formula  space group  theory  result
IrPdGe  P4/nmm, No. 129  SevenNet-l3i5 (machine-learned potential)  unit-cell volume (6 atoms) 97.22 Å³
Pt3Y2Ca  P4/mmm, No. 123  PET-MAD-S 1.6 (machine-learned potential)  cell volume V 127.9 Å³; number of formula units Z 1